Computed values

compound  theory  remark  workfunction of the detached gate metal [eV]  W$_{sep}$ (unrelaxed) [J m-2]
Sc$_{3}$Au/a-ZrO$_{2}$ stack  DFT-r2SCAN  a learned potential made the glass  3.19  4.26